First-principles data

Er2O2CN2 (P-3m1, no. 164) was studied in r2SCAN, where its Cv(50 K) equals 21.7 J/(mol K), its Cv(100 K) equals 57.4 J/(mol K), its Cv(200 K) equals 102.2 J/(mol K), its Cv(298 K) equals 126.0 J/(mol K), its Cv(600 K) equals 153.3 J/(mol K) and its Cv(1000 K) equals 164.5 J/(mol K).
Within r2SCAN, Lu(CH3ON)2(HCO2)3 (C2, no. 5) is found to have a Cv(50 K) of 70 J/(mol K), a Cv(100 K) of 165 J/(mol K), a Cv(200 K) of 250 J/(mol K), a Cv(298 K) of 300 J/(mol K), a Cv(600 K) of 418 J/(mol K) and a Cv(1000 K) of 503 J/(mol K).